1. La3Au4In7 (C2/m, No. 12): DFT-r2SCAN cell volume V (28 atoms) 682.1 Å³, volume per atom 24.36 Å³
2. UNiP2 (P4/nmm, No. 129): DFT-r2SCAN (remark: doubtful) unit cell volume 129.9 Å³, number of formula units Z 2
3. Bi2ScO4F (C2/m, No. 12): DFT-PBEsol volume of the conventional unit cell 214.9 Å³, number of atoms in the cell 16
4. PrIr2Sb2 (P4/nmm, No. 129): DFT-r2SCAN unit cell volume 215.7 Å³, number of formula units Z 2
5. zinc-blende GaSb (F-43m): OFR2 unit cell volume (8 atoms) 225.4 Å³
6. Ca2Ni3RhGa4 (P-4m2, No. 115): DFT-r2SCAN volume of the unit cell 167.3 Å³, number of formula units Z 1, volume per atom 16.73 Å³
7. LaRhP (P-6m2, No. 187): TPSS unit cell volume 61.63 Å³, number of formula units Z 1
8. alpha-HAlO2: MACE-MPA-0 (machine-learned potential) unit cell volume (16 atoms) 121.8 Å³, volume per atom 7.612 Å³
9. Sc2CoSi2 (C2/m, No. 12): DFT-r2SCAN unit-cell volume (20 atoms) 320.8 Å³
10. Tl3W2Br9 (Cm, No. 8): r2SCAN+rVV10 unit cell volume 824.9 Å³, number of atoms in the cell 28
11. C2H4CdIN5 (P21/c): r2SCAN+rVV10 cell volume (52 atoms) 698.4 Å³
12. Rb2FeCl4 (I4/mmm, No. 139): r2SCAN+U unit cell volume (Z = 2) 405.9 Å³
13. WOF4 (P-1, No. 2): DFT-PBE (remark: it relaxed far from the starting structure) unit cell volume (24 atoms) 484.8 Å³, volume per atom 20.20 Å³
14. NaI (Fm-3m): DFT-PBEsol unit cell volume (8 atoms) 262.8 Å³
15. RbTe2Se6 (R-3m, No. 166): DFT (LDA) unit cell volume (hexagonal axes) 1785 Å³, number of formula units Z 6, volume per atom 33.06 Å³
16. InGaAl2Sb4 (P222, No. 16): DFT-r2SCAN unit cell volume 196.3 Å³, number of formula units Z 1, volume per atom 24.54 Å³
17. Pb4SSeTe2 (C2/m, No. 12): DFT-PBE cell volume V 508.8 Å³, number of atoms in the cell 16, volume per atom 31.80 Å³
18. SrCa2YAu4 (R-3m, No. 166): DFT-r2SCAN volume of the unit cell (hexagonal axes) 582.7 Å³, number of formula units Z 3
19. D022 TiAl3: DFT-r2SCAN volume of the unit cell 125.2 Å³, number of atoms in the cell 8
20. ScRuSi (P-62m, No. 189): DFT-PBEsol unit cell volume 135.5 Å³, number of formula units Z 3, volume per atom 15.05 Å³
21. RuPdBe2 (Fm-3m): DFT-r2SCAN volume of the unit cell 173.9 Å³, number of formula units Z 4
22. W7Co6 (R-3m): MACE-MPA-0 (machine-learned potential) cell volume (hexagonal axes, Z = 3) 514.7 Å³, volume per atom 13.20 Å³
23. CsNaS (P6_3/mmc, No. 194): DFT-r2SCAN cell volume V (6 atoms) 193.9 Å³, volume per atom 32.32 Å³
24. Sc5Fe2Bi (P4/mmm): DFT-r2SCAN cell volume 158.2 Å³, number of formula units Z 1
25. CrCoPt2 (P4/mmm): PET-OMat-S (machine-learned potential) unit-cell volume (Z = 1) 54.90 Å³
26. Ba5Sb2O2 (P4/mmm, No. 123): DFT-HSE06 volume of the conventional unit cell (Z = 1) 301.3 Å³
27. SrSc2O4 (Cmcm, No. 63): DFT-r2SCAN unit-cell volume 351.7 Å³, number of formula units Z 4
28. LaRu2GeAs (I4mm, No. 107): DFT-HSE06 unit cell volume (Z = 2) 184.2 Å³
29. CaPbTe2 (P4/mmm): MS0 conventional cell volume (4 atoms) 134.4 Å³
30. magnesite (MgCO3) (R-3c, No. 167): r2SCAN+D3 unit cell volume (hexagonal axes) 275.4 Å³, number of atoms in the cell 30
31. ZrSiC2 (P3m1, No. 156): MACE-MPA-0 (machine-learned potential) volume of the unit cell (Z = 2) 107.6 Å³
32. BaMg(CO3)2 (R-3m): DFT-HSE06 cell volume (hexagonal axes, Z = 3) 367.8 Å³, volume per atom 12.26 Å³